Cu(100) with a Pd7Se4(100) overlayer, lattice match 3 was studied in r²SCAN+rVV10, where its work of interfacial separation equals 2.66 J m⁻² and its shortest interatomic distance across the interface equals 2.36 Å.
Within HSE, Ba2 Hf1 N6 P2 (space group R-3m) is found to have an electronic dielectric constant of 5.19, a refractive index n of 2.28, a double refraction of 0.324, an electronic zero-frequency reflectivity R(0) of 0.152 and an electronic dipole polarizability of 23.0 Å³ per formula unit.
Within r²SCAN, Ag5Cu4 (space group R3) is found to have an a-axis lattice constant of 4.819 Å and a lattice parameter c of 19.94 Å.
Within r²SCAN+U, MgNi4O8 (space group R-3m) is found to have an energy above the convex hull of 55 meV/atom and a density of 4.76 g/cm^3.
Within r²SCAN with HSE06 band edges, the O_i defect in tungstia (space group P2_1/c) is found to have an ε(2+/+) − Ev of 1.45 eV, an Ec − ε(2+/+) of 1.63 eV, an ε(+/0) − Ev of 1.51 eV, an Ec − ε(+/0) of 1.58 eV, an ε(0/2-) − Ev of 2.57 eV and an Ec − ε(0/2-) of 0.52 eV.
Within r²SCAN+U, KU3O9 (space group Cmmm) is found to have an energy above the convex hull of 32 meV/atom and a density of 6.34 g/cm^3.
Within r²SCAN, O3 Pd1 Sr1 (space group P6_3mc) (remark: without LO-TO splitting) is found to have a highest phonon wavenumber at q = 0 (without LO–TO splitting) of 632 cm-1.
Mn1 Mo1 Ti1 V1 (space group P4mm) was studied in r²SCAN, where its TN equals 1080 K, its mean-field ordering temperature equals 1610 K, its Weiss temperature equals -727 K and its bandwidth of spin-wave excitations equals 871 meV.